At the r2SCAN+D3(BJ) level, a 2D sheet of monoclinic Zn<sub>2</sub>CdSe<sub>3</sub> [#11] (1L) shows a cleavage energy E<sub>cl</sub> of 0.36 J m⁻².